Simulation summary

| compound | space group | theory | result |
|---|---|---|---|
| Tm4Os7Ge6 | Im-3m | r2SCAN | shear modulus of elasticity 97.1 GPa; tensile modulus 248 GPa; Poisson ratio 0.28; ρ 14.3 g/cm^3; modulus of hydrostatic compression 186 GPa; universal anisotropy factor AU 0.00 |
| Ni4Pd | Cm, No. 8 | r²SCAN+rVV10 | shear modulus of elasticity 92 GPa; tensile modulus 242 GPa |
| CuAlSe2 | Pmc21 | r²SCAN+rVV10 | shear modulus of elasticity 30 GPa; tensile modulus 80 GPa |
| MgMn3CrO8 | Cm, No. 8 | r²SCAN+U | shear modulus of elasticity 65.3 GPa; tensile modulus 170 GPa; Poisson ratio 0.30; ρ 4.31 g/cm^3; modulus of hydrostatic compression 140 GPa; universal anisotropy factor AU 0.46 |
| monoclinic zirconium molybdate | C2/c, No. 15 | r²SCAN+rVV10 | shear modulus of elasticity 48 GPa; tensile modulus 125 GPa |
| La2PdSn | Amm2 | r2SCAN | shear modulus of elasticity 21.6 GPa; tensile modulus 57.9 GPa; Poisson ratio 0.34; ρ 7.11 g/cm^3; modulus of hydrostatic compression 59.3 GPa; universal anisotropy factor AU 0.50 |
| Li3Ta8Ir8Ga3Sn5 | R3m, No. 160 | r2SCAN | shear modulus of elasticity 87 GPa; tensile modulus 227 GPa |
| PtSi | P212121 | LDA | shear modulus of elasticity 76 GPa; tensile modulus 200 GPa |
| YCuSnS3 | Ama2 | r2SCAN | shear modulus of elasticity 23.0 GPa; tensile modulus 58.7 GPa; Poisson ratio 0.27; ρ 4.61 g/cm^3; modulus of hydrostatic compression 43.2 GPa; universal anisotropy factor AU 1.2 |
| BaTbAgS3 | C2/m | r²SCAN+rVV10 | shear modulus of elasticity 31.2 GPa; tensile modulus 80.6 GPa; Poisson ratio 0.29; ρ 5.65 g/cm^3; modulus of hydrostatic compression 64.2 GPa; universal anisotropy factor AU 0.27 |
| LaAgCdAs2 | P3m1 | r²SCAN+rVV10 | shear modulus of elasticity 30.2 GPa; tensile modulus 79.6 GPa |
| TmRuB2 | Pnma, No. 62 | r2SCAN | shear modulus of elasticity 122 GPa; tensile modulus 305 GPa; Poisson ratio 0.25; ρ 10.1 g/cm^3; modulus of hydrostatic compression 202 GPa; universal anisotropy factor AU 0.18 |
| SrAg2SnSe3S | P1, No. 1 | r²SCAN+rVV10 | shear modulus of elasticity 14.2 GPa; tensile modulus 38.0 GPa; Poisson ratio 0.34; ρ 5.58 g/cm^3; modulus of hydrostatic compression 38.0 GPa; universal anisotropy factor AU 0.75 |
| Hf2Ti3Ge4 | P21/c | r2SCAN | shear modulus of elasticity 93 GPa; tensile modulus 229 GPa |
| FeMo3O6 | R3, No. 146 | r²SCAN+U | shear modulus of elasticity 68 GPa; tensile modulus 184 GPa |
| Mo3Sb | Pm-3n | PBEsol | shear modulus of elasticity 102 GPa; tensile modulus 267 GPa |